With r2SCAN meta-GGA, we obtain for Sc7Co2S2 (#44) a total moment μ_tot of 0.00 μB per formula unit. Calculations on tetragonal scheelite BiVO4 with r2SCAN+rVV10 yield a M_tot per f.u. of 0.00 Bohr magnetons. With r2SCAN+U+rVV10, we obtain for Mn2Si2O7 (#8) a total spin moment per formula unit of 0.00 μB. Calculations on Fe5GaAl4 (#123) with HISS (remark: doubtful; other calculations of this phase find no net moment) yield a magnetic moment of 7.97 μB/formula unit. With BEEF-vdW, we obtain for Pt6FeIr (#164) (remark: another spin order may be lower) a total magnetic moment of 5.02 μB/formula unit. Calculations on SrRu2Ge2 (I4/mmm) with r2SCAN meta-GGA yield a magnetic moment of 0.00 μB/formula unit. With r2SCAN+rVV10, we obtain for C6H8N4S (#15) a total moment μ_tot of 0.00 μB per formula unit. Calculations on beta-NaVO3 (#62) with r2SCAN meta-GGA yield a magnetic moment per formula unit of 0.00 μB. With r2SCAN+U, we obtain for Fe3Cr3O8 (C2/m) a total spin moment per formula unit of 0.00 μB. With r2SCAN meta-GGA, we obtain for ZrFe2SiB (#63) a magnetic moment of 0.00 μB/formula unit. Calculations on CrAg3 (#221) with WC (remark: another spin order may be lower) yield a total spin moment of 4.52 μB per formula unit. Calculations on Rb4NiSi2O7 (#2) with r2SCAN meta-GGA (remark: another spin order may be lower) yield a total magnetic moment per formula unit of 2.00 μB. With AM05, we obtain for LiCo3C (Pm-3m) a net magnetic moment of 2.02 μB per formula unit. With r2SCAN+rVV10, we obtain for BaLa2SiO3N2 (#127) a magnetic moment of 0.00 μB per formula unit. With r2SCAN meta-GGA, we obtain for V2Pd3Au2 (#2) a total magnetic moment per formula unit of 0.00 μB. Calculations on Sr2ZnGe2O7 (#113) with r2SCAN meta-GGA yield a net moment per formula unit of 0.00 μB.